Calculated properties

formula	space group	theory	remark	result
antifluorite magnesium stannide	-	r2SCAN	-	unit cell volume 307.5 Å³; number of formula units Z 4
zirconium cadmium tin boride (Zr5Cd4SnB8)	R3m, No. 160	r2SCAN	-	unit cell volume (hexagonal axes, Z = 3) 770.0 Å³
scandium aluminum nitride (Sc2AlN3)	I4/mmm, No. 139	r2SCAN	-	unit cell volume 126.6 Å³; number of atoms in the cell 12; volume per atom 10.55 Å³
Zr-Cr-Ir-Pt compound Zr6Cr3IrPt2	Cmmm, No. 65	HSE06	doubtful	volume of the unit cell (Z = 2) 440.0 Å³
Ag-Pd compound Ag3Pd	Pm-3m, No. 221	PBEsol	-	cell volume V 64.15 Å³; number of formula units Z 1; volume per atom 16.04 Å³
KClF2	C2/m, No. 12	r2SCAN	-	unit cell volume 169.3 Å³; number of atoms in the cell 8; volume per atom 21.16 Å³
zirconium vanadium tin germanide (Zr2V2SnGe)	Imma, No. 74	HSE06	-	unit cell volume 433.3 Å³; number of atoms in the cell 24; volume per atom 18.05 Å³
Cr-Fe-Al compound Cr3FeAl4	P4/mmm, No. 123	r2SCAN	not the ground state	cell volume (Z = 1) 108.5 Å³; volume per atom 13.56 Å³
magnesium chromium sulfide (Mg16Cr3S19)	R3, No. 146	r2SCAN	-	conventional cell volume (hexagonal axes, 114 atoms) 1979 Å³
tantalum disulfide	Pa-3, No. 205	LDA	-	unit-cell volume (12 atoms) 212.2 Å³
Al3Ga4TlSr3Ge16	P-43n, No. 218	r2SCAN	-	unit cell volume 1245 Å³; number of formula units Z 2
Cu2Zn3SiS6	P31m	HSE06	-	cell volume V (12 atoms) 228.1 Å³